1. ordered Mg0.5Zn0.5La [Fm-3m]: MACE-MPA-0 (machine-learned potential) volume 29 Å³ per atom
2. molybdenum niobium silicide Mo2NbSi2 [P4/mbm]: r2SCAN+SOC volume 15 Å³ per atom